DFT results

| compound | space group | system | method | remark | result |
|---|---|---|---|---|---|
| KBeAs | Pnma | - | HSE06 | - | computed band gap 2.29 eV |
| La4P3Sb | Cmmm | - | r²SCAN | - | bulk modulus 69 GPa |
| Pt3Zn2 | R-3m | - | GGA-PBEsol | - | volume 14.4 Å³ per atom |
| Ca3Ru4Ga4 | I-43m | - | r²SCAN | - | absorption of a small sphere in water (400 to 700 nm) 24 μm²/μm³; absorption of a small sphere in water (700 to 1350 nm) 4.2 μm²/μm³ |
| Sc2Ti2O7 | Fd-3m | at 8 GPa | HSE06 | - | computed band gap 4.02 eV |
| Zr2TiNi2Pd2As4 | Pm | - | r²SCAN | - | volume 16.6 Å³ per atom |
| Fm-3m Au(100) on P4/nmm BiOBr(001) | - | - | r²SCAN+rVV10 with HSE06 band edges | this method failed a lab check: a barrier's change between two metals on one substrate | electron barrier -0.254 eV; hole barrier 3.05 eV |
| perovskite BaHfS3 | - | - | r²SCAN | - | quadrupole coupling size (Hf) 966 MHz; highest NQR line (Hf) 194 MHz |
| ErNi2B2 | C2/c | - | r²SCAN | - | field gradient Vzz (Ni) -2.45 ×10²¹ V/m²; field gradient's asymmetry (Ni) 0.94; quadrupole coupling size (Ni) 9.59 MHz; highest NQR line (Ni) 5.45 MHz; field gradient Vzz (B) 0.85 ×10²¹ V/m²; field gradient's asymmetry (B) 0.58 |
| HfTiSi4 | F222 | -2.4% biaxial strain parallel to (001) | r²SCAN | - | longest distance from Si to its first shell of neighbours 3.251 Å; strain normal to the (001) plane 0.610 % |
| Fm-3m MgO(100) on Fd-3m Ge(111), fit 2 | - | - | r²SCAN+rVV10 | - | work of separation 0.659 J/m²; shortest distance across 1.98 Å; interface dipole -1.83 eV |
| Cs2PbF6 | P-3m1 | - | HSE06 | doubtful | hole mass (harmonic mean over directions) 6.337 m_e |
| Rb2NbBr5Cl | I4mm | - | r²SCAN+rVV10 | - | hole mass (in the ab plane) 14 m_e |
| Ba2AgAs | Fm-3m | - | MACE-MPA-0 (machine-learned potential) | - | energy of formation -0.71 eV per atom |
| KMnVF6 | P312 | (0001)-plane biaxial strain: -3%, cell clamped out of plane | HSE06 | - | computed band gap 3.55 eV |
| chalcopyrite MgSiP2 | I-42d | Si on P's site | r²SCAN with HSE06 band edges | - | emission width at 300 K (hole capture at charge -1) 0.29 eV |
| SrTiIr | P4/nmm | - | r²SCAN | - | reflectance (450 nm) 42 %; reflectance (550 nm) 38 %; reflectance (633 nm) 49 %; reflectance (650 nm) 49 % |
| SrInGaO4 | Imma | - | MACE-MPA-0 (machine-learned potential) | - | bulk modulus 117 GPa |
| Cr3(P2O7)2 | P-1 | - | r²SCAN+U | without LO-TO splitting | top optical phonon 1298 cm⁻¹ |
| Zr3FeRh2 | P4/mmm | - | r²SCAN | - | states at the Fermi level per eV per atom of its element (Zr 4d) 0.68; states at the Fermi level per eV per atom of its element (Fe 3d) 0.49; states at the Fermi level per eV per atom of its element (Rh 4d) 0.54 |
| Hf2NbCu | P4/mmm | - | r²SCAN | - | mean Bader charge (Hf) 0.89 e; mean Bader charge (Nb) -0.59 e; mean Bader charge (Cu) -1.20 e |
| FrTcF6 | R-3m | - | r²SCAN shifted to the HSE06 gap | - | refractive index at long wavelengths 1.59; electronic permittivity 2.54; refractive index at 589 nm 1.71; birefringence at long wavelengths 0.010; birefringence at 589 nm 0.062; onset of direct absorption at 1 per μm 2.06 eV |
| Y4As2Se3 | Immm | - | r²SCAN+rVV10 | - | energy of formation -2.02 eV per atom |
| Fe3Ni | Pm-3n | - | r²SCAN | - | plasma frequency 5.74 eV; rms Fermi velocity 4.59 ×10⁵ m/s; resistivity times mean free path 10.4 ×10⁻¹⁶ Ω m²; spin polarisation of current 77 % |